NaTaSeF4 in #6 / r2SCAN+rVV10 / magnetic moment: 0.00 μB/formula unit
Os2GaB in #38 / r²SCAN / magnetic moment: 0.00 μB/formula unit